DFT results

According to r²SCAN, LaNiP (P63/mmc) has an interband part of Im ε(ω) at a photon energy of 0.5 eV of 10, an interband part of Im ε(ω) at a photon energy of 0.75 eV of 8.2, an interband part of Im ε(ω) at a photon energy of 1 eV of 25, an interband part of Im ε(ω) at a photon energy of 1.25 eV of 21, an interband part of Im ε(ω) at a photon energy of 1.5 eV of 15 and an interband part of Im ε(ω) at a photon energy of 2 eV of 15.

At the r²SCAN level, ZrTa<sub>2</sub>Pd<sub>9</sub> (I4/mmm, No. 139) shows an interband part of Im ε(ω) at a photon energy of 3 eV of 30 and an interband part of Im ε(ω) at a photon energy of 5 eV of 10.